{"formula": "CdHg2Zn2Se5", "sg": "R3m", "xc": "vdW-DF3-opt2", "volume of the conventional unit cell (hexagonal axes) [Å³]": 802.8, "number of formula units Z": 3}
{"formula": "CuLa4Si3", "sg": "Pmm2", "xc": "r²SCAN", "volume of the conventional unit cell (Z = 1) [Å³]": 208.1, "volume per atom [Å³]": 26.01}
{"formula": "Mn4CsAsSe3", "sg": "Amm2", "xc": "r2SCAN+rVV10", "volume of the conventional unit cell [Å³]": 522.2, "number of atoms in the cell": 18}
{"formula": "fluorite-type Sn2Pt", "sg": "Fm-3m", "xc": "LDA", "volume of the conventional unit cell (Z = 4) [Å³]": 261.4}
{"formula": "ZrHfGe2Sb2", "sg": "P4mm", "xc": "HSE", "volume of the conventional unit cell [Å³]": 124.5, "number of atoms in the cell": 6}
{"formula": "GaCuMn2", "sg": "P4/mmm", "xc": "r²SCAN", "volume of the conventional unit cell [Å³]": 55.12, "number of atoms in the cell": 4, "volume per atom [Å³]": 13.78}
{"formula": "CaRhBe4Ge2", "sg": "P4/mmm", "xc": "r²SCAN", "volume of the conventional unit cell [Å³]": 115.9, "number of formula units Z": 1}
{"formula": "CdAuSb", "sg": "F-43m", "xc": "GGA-PBE", "volume of the conventional unit cell [Å³]": 297.4, "number of formula units Z": 4}
{"formula": "AlAgCsF6", "sg": "C2", "xc": "r2SCAN+SOC", "volume of the conventional unit cell (18 atoms) [Å³]": 333.4, "volume per atom [Å³]": 18.52}
{"formula": "TiGe2O6", "sg": "P-31m", "xc": "WC", "volume of the conventional unit cell [Å³]": 86.60, "number of formula units Z": 1}
{"formula": "antiperovskite AlY3C", "xc": "r²SCAN", "volume of the conventional unit cell (Z = 1) [Å³]": 116.8}
{"formula": "fcc Ti", "xc": "LAK", "volume of the conventional unit cell (4 atoms) [Å³]": 72.80}
{"formula": "Mn3CaO7", "sg": "R-3", "xc": "PBE+U", "volume of the conventional unit cell (hexagonal axes) [Å³]": 848.1, "number of atoms in the cell": 66, "volume per atom [Å³]": 12.85}
{"formula": "VCu3O5", "sg": "P4/nmm", "xc": "r2SCAN+U", "volume of the conventional unit cell (18 atoms) [Å³]": 237.2, "volume per atom [Å³]": 13.18}
{"formula": "CuPt-ordered GaAlAs2", "sg": "R3m", "xc": "PBE+D3(BJ)", "volume of the conventional unit cell (hexagonal axes) [Å³]": 279.3, "number of formula units Z": 3}
{"formula": "Nb3Si", "sg": "Pm-3m", "xc": "PET-OMAD-S (machine-learned potential)", "volume of the conventional unit cell (4 atoms) [Å³]": 65.38}
{"formula": "Sc4Si5Ge3", "sg": "Cm", "xc": "r²SCAN", "volume of the conventional unit cell [Å³]": 417.9, "number of formula units Z": 2, "volume per atom [Å³]": 17.41}
{"formula": "Al2GaHf", "sg": "I4/mmm", "xc": "optB88-vdW", "volume of the conventional unit cell [Å³]": 139.9, "number of formula units Z": 2}
{"formula": "Li3PO4", "sg": "I4/mmm", "xc": "SevenNet-0 (machine-learned potential)", "volume of the conventional unit cell (16 atoms) [Å³]": 128.9}
{"formula": "Nb6Mo2C7", "sg": "P4332", "xc": "r²SCAN", "volume of the conventional unit cell [Å³]": 708.6, "number of formula units Z": 4}
{"formula": "MgSr15Ba4", "sg": "P4/mmm", "xc": "r²SCAN", "volume of the conventional unit cell (20 atoms) [Å³]": 1128, "volume per atom [Å³]": 56.41}
{"formula": "ordered In0.25Ga0.75As", "sg": "P-4m2", "xc": "OFR2", "volume of the conventional unit cell [Å³]": 190.1, "number of atoms in the cell": 8, "volume per atom [Å³]": 23.77}
{"formula": "stannite ZnCu2GeS4", "sg": "I-42m", "xc": "PET-OMat-S (machine-learned potential)", "volume of the conventional unit cell (16 atoms) [Å³]": 304.5}
{"formula": "Sn4PdRh2Mg2", "sg": "P3m1", "xc": "r²SCAN", "volume of the conventional unit cell (Z = 1) [Å³]": 186.8, "volume per atom [Å³]": 20.76}
{"formula": "HgAg2SI2", "sg": "Cmc21", "xc": "r²SCAN", "volume of the conventional unit cell [Å³]": 762.0, "number of formula units Z": 4}
{"formula": "Sc2Ba3S6", "sg": "I4/mmm", "xc": "vdW-DF2", "volume of the conventional unit cell [Å³]": 652.4, "number of atoms in the cell": 22}
{"formula": "ZnAu2Cu", "sg": "P4/mmm", "xc": "r²SCAN", "volume of the conventional unit cell (Z = 1) [Å³]": 60.20}
{"formula": "K4AsH", "sg": "C2/c", "xc": "r2SCAN+rVV10", "volume of the conventional unit cell [Å³]": 867.8, "number of formula units Z": 4}
{"formula": "SnGeSSe3", "sg": "Cm", "xc": "PBE+D3(BJ)", "volume of the conventional unit cell [Å³]": 277.0, "number of formula units Z": 2}
{"formula": "CaBa2B6O12", "sg": "R-3", "xc": "r²SCAN", "volume of the conventional unit cell (hexagonal axes, Z = 3) [Å³]": 785.0}
{"formula": "CsPo", "sg": "P63/mmc", "xc": "GGA-PBEsol", "volume of the conventional unit cell (Z = 2) [Å³]": 210.9, "volume per atom [Å³]": 52.72}
{"formula": "Bi2Sn3PdSr3", "sg": "P-62m", "xc": "MACE-MPA-0 (machine-learned potential)", "volume of the conventional unit cell (9 atoms) [Å³]": 276.9}